First-principles data

r2SCAN and r2SCAN+rVV10 predicts that AlBi₃S₆ [Cmc2₁] (remark: signs depend on the cell's orientation) has an electro-optic coefficient r42 of -9.43 pm/V, an electro-optic coefficient r23 of -6.24 pm/V, an electro-optic coefficient r33 of 5.64 pm/V, an electro-optic coefficient r51 of -5.17 pm/V and an electro-optic coefficient r13 of -4.39 pm/V.
r2SCAN predicts that Y2NiCu4Ga3 [P-4m2] has a worst-axis ρ0λ of 20.0 ×10⁻¹⁶ Ω m².
PBEsol predicts that Sn₅Ge₄Pb₃ [Cm] has a Debye temperature derived from elastic moduli of 179.5 K.
r2SCAN + SOC gives p-type carriers in CuBaSi₂P₃ [P2₁/m] (remark: The undoped crystal's own electrons and holes change the coefficient by 10 μV/K or more up to 10¹⁸ per cm³ at 900 K, and the second set's often at heavier doping and lower temperature too. Those values hang on the gap, and on giving electrons and holes the same relaxation time. r2SCAN usually makes a gap too narrow. HSE06 gives these bands a gap of 1.13 eV) a (S²σ/τ)_max at T = 600 K of 14 ×10¹⁰ W/(m K² s) and a (S²σ/τ)_max at T = 900 K of 24 ×10¹⁰ W/(m K² s).